Formula; Symmetry; System; Functional; Remark; Result
InGa2F9 (indium gallium fluoride); P321; -; r²SCAN; -; "highest electromechanical coupling k² in the thickness-shear mode 5.0 %; maximum effective transverse piezoelectric stress constant of a clamped thin film 0.32 C/m2; largest energy harvesting figure of merit e31,f²/ε 1.9 GPa"
LaCu2Sb2O4Te2; I4/mmm; -; r²SCAN+rVV10; metallic, and in good metals electrons carry most of the heat; "Pugh's ratio B/G 1.82; longitudinal wave velocity 3.97 km/s; shear sound velocity 2.24 km/s; Debye sound velocity vD 2.49 km/s; Debye temperature 282 K; glass limit of κ_lat 0.68 W/m·K"
M'-europium orthotantalate; -; absolute temperature 600 K; r²SCAN; -; "intragrain lattice thermal conductivity along a for a grain size of 100 nm 3.2 W/m·K; lattice contribution to the thermal conductivity along b within one grain of size 100 nm 2.4 W/m·K; c-axis lattice thermal conductivity of a single 100 nm grain 3.4 W/m·K"
AgSe (silver selenide); Cmcm; -; r²SCAN+rVV10; -; "Drude plasma frequency 3.01 eV; Fermi-surface rms average of vF 5.00 ×10⁵ m/s; interconnect figure of merit ρλ 27.9 ×10⁻¹⁶ Ω m²; lowest free-carrier plasma energy 1.16 eV; maximum plasma energy ħω_p 3.68 eV; ρλ product along the best axis 18.1 ×10⁻¹⁶ Ω m²"
intermetallic Zr2MnIr3; R-3m; -; r²SCAN; -; magnetization M 0.00 Bohr magnetons per atom
CaInGa2; P4/mmm; -; r²SCAN; -; "ε2^inter(0.5 eV) 82; ε2^inter(0.75 eV) 52; ε2^inter(1 eV) 63; ε2^inter(1.25 eV) 46; ε2^inter(1.5 eV) 31; ε2^inter(2 eV) 16"
intermetallic Ca2Ni2Al; Immm; -; r²SCAN; metallic, and in good metals electrons carry most of the heat; "Pugh's ratio B/G 1.82; longitudinal wave velocity 5.06 km/s; shear sound velocity 2.85 km/s; Debye sound velocity vD 3.17 km/s; Debye temperature 349 K; glass limit of κ_lat 0.82 W/m·K"
GaHI; Immm; -; evGW0@PBEsol; -; calculated smallest valence-to-conduction band gap at the same k-point 3.162 eV
ScMo2O7F; P2/c; -; r²SCAN shifted to the HSE06 gap; -; "principal refractive index at 589 nm (4° from a) 2.18; index of refraction along b at a wavelength of 589 nm 2.21; n (λ = 589 nm, E nearly ⊥ ab) 2.23"
Ta2TiMoSi4 (tantalum titanium molybdenum silicide); Pmm2; -; PET-OMAD-S (machine-learned potential); -; wavenumber of the lowest-lying optical phonon at the Brillouin zone centre (negative if imaginary) 96.37 cm^-1
intermetallic NaBaBi; P-62m; electron carriers; r²SCAN+SOC; The undoped crystal's own electrons and holes change the coefficient by 10 μV/K or more up to 10¹⁸ per cm³ at 900 K, and the second set's often at heavier doping and lower temperature too. Those values hang on the gap, and on giving electrons and holes the same relaxation time. r2SCAN usually makes a gap too narrow. HSE06 gives these bands a gap of 0.47 eV; "maximum power factor per unit relaxation time (PF/τ) at 300 K 3.9 ×10¹⁰ W/(m K² s); maximum power factor per unit relaxation time (PF/τ) at 600 K 11 ×10¹⁰ W/(m K² s); maximum power factor per unit relaxation time (PF/τ) at 900 K 19 ×10¹⁰ W/(m K² s)"
RbNaCd3O4 (rubidium sodium cadmium oxide); Cm; -; r²SCAN; -; enthalpy of formation -1.28 eV atom⁻¹